{"formula": "V2FePd8", "sg": "C2/m", "xc": "r2SCAN meta-GGA", "volume [Å³ per atom]": 15}
{"formula": "Y2Sc3S7", "sg": "C2/m", "xc": "r2SCAN meta-GGA", "volume [Å³ per atom]": 20}
{"formula": "Pd8Ge2Sb", "sg": "C2/m", "xc": "r2SCAN meta-GGA", "volume [Å³ per atom]": 16}
{"formula": "C2H6Zn", "sg": "P21/c", "case": "at 2 GPa", "xc": "HSE06+D3", "volume [Å³ per atom]": 8}